Simulation summary

DFT (r2SCAN) run on NaNiSi2O6 (#15) finished: unit cell volume (Z = 4) = 421.6 Å³
SCAN run on fluorite-type AuIn2 finished: unit cell volume = 273.0 Å³, number of formula units Z = 4, volume per atom = 22.75 Å³
r2SCAN+D3(BJ)-ATM run on LiPTeO6 (#74) finished: unit cell volume = 411.6 Å³, number of atoms in the cell = 36, volume per atom = 11.43 Å³
DFT (LDA) run on Li4Fe4S4TeSe3 (P3m1) finished: unit cell volume = 277.6 Å³, number of atoms in the cell = 16, volume per atom = 17.35 Å³